Simulation summary

compound  space group  method  E_f [eV per atom]
P₄ScYZr₂  P2/m  r2SCAN meta-GGA  -1.65